DFT results

Crystal & Space group & Method & E$_{form}$ [eV/atom] \\
\hline
GaTiF6 & R-3 & r²SCAN & -3.3 \\